monoclinic rubidium lithium thallium iodide (Rb₂LiTlI₄) (P2/m); PBEsol (remark: doubtful: two programs disagree under PBEsol); minimum optical phonon frequency ω_min at the Γ point (imaginary modes negative) -56.06 1/cm
orthorhombic Zr₂Ni₂Sn intermetallic (Cmmm), under biaxial strain of +1.5% in the (010) plane; r2SCAN; minimum optical phonon frequency ω_min at the Γ point (imaginary modes negative) 87.89 1/cm
monoclinic lutetium tantalum selenide (LuTaSe₄) (P2/c), -3% uniaxial deformation along [010]; PBEsol; minimum optical phonon frequency ω_min at the Γ point (imaginary modes negative) 41.56 1/cm
tetragonal osmium aluminum silicide (Os₆AlSi) (P4/mmm), in the unit cell of Ni₆AlSi; r2SCAN; minimum optical phonon frequency ω_min at the Γ point (imaginary modes negative) 41.77 1/cm
tetragonal HfNb₂Mo intermetallic (P4/mmm), strained +3% in shear between [001] and [100]; r2SCAN; minimum optical phonon frequency ω_min at the Γ point (imaginary modes negative) 103.8 1/cm
tetragonal ordered ZnSn₀.₅Si₀.₅As₂ (I4̄2m), under biaxial strain of +1.6% in the (001) plane; PET-OMAD-S (machine-learned potential); minimum optical phonon frequency ω_min at the Γ point (imaginary modes negative) 67.60 1/cm
In3GaSe2S2 (R3m), -1% biaxial strain in the (0001) plane; r2SCAN+D3(BJ); minimum optical phonon frequency ω_min at the Γ point (imaginary modes negative) 18.80 1/cm
orthorhombic V₃Mn₄Ga intermetallic (Pmmm); PBEsol; minimum optical phonon frequency ω_min at the Γ point (imaginary modes negative) 139.1 1/cm